Simulation summary

We ran DFT (r2SCAN) on Y on BeTe(110) and found that its energy per unit interface area is -1.33 J m-2.

We ran r2SCAN with spin–orbit coupling on tetragonal TlSe (space group I4/mcm) (remark: The undoped crystal's own electrons and holes change the coefficient by 10 μV/K or more up to 10¹⁸ per cm³ at 300 K, up to 10¹⁹ at 600 K and up to 10²⁰ at 900 K, and the second set's often at heavier doping and lower temperature too. Those values, of which some even have their sign reversed, hang on the gap, and on giving electrons and holes the same relaxation time. r2SCAN usually makes a gap too narrow. HSE06 gives these bands a gap of 0.44 eV) and found that its intrinsic Seebeck coefficient at 300 K with DOS scattering is -67 μV/K, its intrinsic Seebeck coefficient at 600 K with DOS scattering is -40 μV/K and its intrinsic Seebeck coefficient at 900 K with DOS scattering is -26 μV/K.

We ran r2SCAN+rVV10 on In$_{2}$Te$_{3}$ (space group Imm2, #44) and found that its compression modulus is 25 GPa.

When Ga on Ge's site in GeS (space group P21/m) is calculated with r2SCAN+rVV10 with HSE06 band edges (remark: The perfect crystal gains by a distortion that a defect or a carrier set off in another calculation, so it is probably unstable at 0 K, and these numbers are for the undistorted form), the number of singly occupied orbitals in the 0 charge state is 1 and the number of singly occupied orbitals in the -1 charge state is 0.00.

We ran DFT (r2SCAN) on the Au–O complex ($\mathrm{Au_{Si}}$–$\mathrm{O_{i}}$) in diamond cubic Si (space group Fd$\bar{3}$m, #227) and found that its E(1+/0) - E$_{VBM}$ is 0.14 eV and its E(0/1-) - E$_{VBM}$ is 0.53 eV.

We ran DFT (r2SCAN) on Bi$_{2}$O$_{8}$Pd$_{3}$Rh (space group P$\bar{1}$, #2) and found that its single-crystal elastic constant C45 is 4.2 GPa, its single-crystal elastic constant C46 is 3.0 GPa and its single-crystal elastic constant C56 is 7.4 GPa.

When TiCo5 (space group Cmmm) is calculated with PBEsol+DMFT at 600 K with a fixed double counting, paramagnetic, the DMFT gap in the paramagnetic phase is 0.0 eV, the m*/m$_{DFT}$ from DMFT is 1.83, the DMFT-calculated electronic heat capacity coefficient per f.u. is 57.6 mJ/(mol K²), the largest DMFT instantaneous on-site magnetic moment (z component) is 1.61 μ_B and the largest persistent on-site moment along one axis in the paramagnetic DMFT solution is 0.57 μ_B.

When As$_{2}$O$_{9}$Zr$_{2}$ (space group C2/m, #12) is calculated with hybrid DFT (HSE06), the ion-clamped dielectric constant is 3.26, the index of refraction is 1.81, the optical anisotropy Δn is 0.049, the normal-incidence reflectance below the band gap is 0.082 and the clamped-ion polarisability is 19.1 Å³ per formula unit.

When CeRb$_{2}$Te$_{3}$ (space group C2/m, #12) is calculated with r2SCAN+rVV10, the EFG V$_{zz}$ (Ce) is -0.52 ×10²¹ V/m² and the quadrupole asymmetry parameter for cerium is 0.85.

We ran r2SCAN+U on Cr$_{5}$O$_{16}$P$_{4}$ (space group P$\bar{1}$, #2) and found that its rate of change of the band gap with pressure is -12.6 meV/GPa, its computed derivative of the band gap with respect to ln V is 1.06 eV, its slope of ln(magnetic moment) vs. ln(volume) is 0.09 and its bulk modulus −V(∂P/∂V) is 83.9 GPa.

We ran r2SCAN+U on CuFeLa$_{2}$O$_{6}$ (space group P2$_{1}$/c, #14) and found that its m*$_{DOS}$ (electrons) is 1.7 m_e, its N$_{C}$ (300 K) is 5.4e+19 per cm³, its energy of the next same-spin conduction band above the lowest conduction band is 0.00 eV, its separation between E$_{c}$↑ and E$_{c}$↓ is 1.68 eV, its effective hole mass is 0.63 m_e and its m$_{h}$* (DOS) is 1.1 m_e.

When BaBi$_{2}$CaMg (space group Cmc2$_{1}$, #36) is calculated with HSE06 with spin–orbit coupling, the undoped a-axis Seebeck coefficient at 300 K is -247 μV/K, the undoped a-axis Seebeck coefficient at 600 K is -197 μV/K, the undoped a-axis Seebeck coefficient at 900 K is -170 μV/K, the intrinsic Seebeck coefficient along the b axis at 600 K is 77 μV/K and the intrinsic Seebeck coefficient along the b axis at 900 K is 75 μV/K.

When Ca$_{2}$SiSr (space group P4/mmm, #123) is calculated with hybrid DFT (HSE06) (remark: without LO-TO splitting), the highest Γ-point phonon frequency is 211 cm-1.

When a Sb antisite on the Al site ($\mathrm{Sb_{Al}}$) in AlGa$_{4}$Sb$_{5}$ (space group R3m, #160) is calculated with r2SCAN+rVV10 with HSE06 band edges (remark: further charges may be stable), the E(2+/1+) - E$_{VBM}$ is 0.21 eV, the E$_{CBM}$ - E(2+/1+) is 0.75 eV, the E(1+/0) - E$_{VBM}$ is 0.80 eV and the E$_{CBM}$ - E(1+/0) is 0.17 eV.

We ran DFT (r2SCAN) on GaMg$_{2}$Pd$_{2}$ (space group C2/c, #15) and found that its 4d-projected local density of states at the Fermi level per eV per palladium atom is 0.16, its 4s-projected local density of states at the Fermi level per eV per gallium atom is 0.067 and its 4p-projected local density of states at the Fermi level per eV per gallium atom is 0.64.

We ran r2SCAN+U on BaNaO$_{4}$U (space group I4mm, #107) and found that its in-plane electron effective mass m*$_{ab}$ is 2.0 m_e.

We ran hybrid DFT (HSE06) on Bi$_{2}$CaGeO$_{6}$ (space group R3, #146) (remark: doubtful: it includes the strain energy of another functional's geometry) and found that its formation enthalpy is -1.7 eV atom⁻¹.

When a film of Hf(0001) [P6$_{3}$/mmc] on Co$_{2}$MnSn(111) [Fm$\bar{3}$m] is calculated with r2SCAN+rVV10, the work of separation W$_{sep}$ is 5.09 J m-2, the minimum interfacial distance is 2.26 Å and the contact potential difference V$_{CPD}$ is 0.528 eV.

We ran MACE-MPA-0 (machine-learned potential) on PbSnZn2Te4 (space group C2/m) (remark: doubtful: it relaxed to a cell whose proportions differ from the given one's by over 8%) and found that its formation enthalpy is -0.3 eV atom⁻¹.

When Ca$_{3}$LaSi$_{8}$ (space group P$\bar{4}$m2, #115) is calculated with DFT (r2SCAN), the optical dielectric constant (real part, 633 nm) is -1.5 and the imaginary part of the dielectric constant at a wavelength of 633 nm is 15.

We ran r2SCAN+rVV10 on C6H5O4N3 (space group P-1) and found that its formation enthalpy is -0.1 eV atom⁻¹.

When HgPbSe2 (space group P-4m2) (+2% biaxial strain in the (110) plane) is calculated with PET-OMat-S (machine-learned potential), the atomic volume is 36 Å3/atom.

When a H interstitial ($\mathrm{H_{i}}$) in Ge$_{2}$MgO$_{7}$Sr$_{2}$ melilite is calculated with r2SCAN with HSE06 band edges (remark: further charges may be stable), the E(1+/1-) - E$_{VBM}$ is 4.01 eV and the E$_{CBM}$ - E(1+/1-) is 1.48 eV.

When a self-trapped hole (STH) in HgRh$_{2}$Se$_{4}$ (space group Fd$\bar{3}$m, #227) is calculated with DFT (r2SCAN) (remark: no self-trapped carrier was found), the stabilisation energy of the self-trapped state is 0.00 eV.

When inverse trirutile Cr$_{2}$O$_{6}$Te is calculated with r2SCAN+U+rVV10, the maximum atomic magnetic moment μ$_{max}$ is 2.39 μ_B, the saturation magnetic polarisation J$_{s}$ is 0.00 T and the E(lowest non-FM order) − E(FM) is -26 meV per magnetic atom. In the lab, it shows an ordered moment of 2.5 μB (tetragonal, for Cr, neutron diffraction).

We ran Boltzmann equation in PET-MAD, on a structure that the potential relaxed and DFT didn't on CuZn2GaTe4 (space group I-42m) (temperature: 300) and found that its κ$_{C}$/(κ$_{P}$ + κ$_{C}$) at 300 K (phonon BTE, ML potential) is 0.72 %, its proportion of heat-carrying phonon scattering due to 4-phonon interactions at 300 K (Peierls-Boltzmann equation, machine-learning force field) is 15.1 %, its phonon mean-free-path at a normalised accumulated thermal conductivity of 0.5 at 300 K (Peierls–Boltzmann equation, ML interatomic potential) is 188.1 nm, its phonon thermal conductivity along a at 300 K from the BTE with MLIP force constants is 12.51 W m-1 K-1, its b-axis lattice thermal conductivity at 300 K (machine-learned interatomic potential, phonon BTE) is 12.51 W m-1 K-1 and its lattice contribution to the c-axis thermal conductivity at 300 K from Boltzmann transport theory with a machine learning potential (MLP) is 13.24 W m-1 K-1.

When BiGeLiTe$_{3}$ (space group P3m1, #156) is calculated with DFT (LDA) (remark: without LO-TO splitting), the highest Γ-point phonon frequency is 226 cm-1.

We ran r2SCAN+U on MnO$_{5}$S (11$\bar{1}$) (space group C2/c, #15) (O termination above Mn, from the bulk band edges) and found that its surface EA is 6.3 eV.

We ran DFT (r2SCAN) on CoCuZr$_{2}$ (space group Fm$\bar{3}$m, #225) and found that its bare conduction-electron plasma energy E$_{p}$ is 4.63 eV, its lowest-energy plasmon is 14.56 eV, its plasmonic FOM (−Re ε/Im ε) at 633 nm is 0.06, its opaque-surface solar absorptance α$_{sol}$ is 45 %, its luminous transmittance of a 10 nm thick film is 33 % and its absorptive part ε$_{2}$ of the interband dielectric function averaged from 800 to 2500 nm is 32.

When LaBiSbO6 (space group P-31c) is calculated with r2SCAN+rVV10 (remark: the magnetic order is undecided), the magnetic moment is 0.1 μ_B/atom.

We ran r2SCAN+U on Cu$_{5}$Mn$_{2}$O$_{10}$ (space group P$\bar{1}$, #2) and found that its EFG V$_{zz}$ (Mn) is 1.95 ×10²¹ V/m², its quadrupole asymmetry parameter for manganese is 0.03, its magnitude of C$_{Q}$(Mn) is 15.6 MHz and its highest Mn NQR frequency is 4.67 MHz.

When Pt3Sn on AlSb(110) is calculated with r2SCAN with HSE06 band edges (remark: this method failed its lab check), the Schottky barrier height for electrons is 0.96 eV and the Schottky barrier height for holes is 0.61 eV.